Calculated properties

[PBEsol] ZnBeSeTe (space group P3m1): long-wavelength refractive index n∞ averaged over polarisation directions = 2.716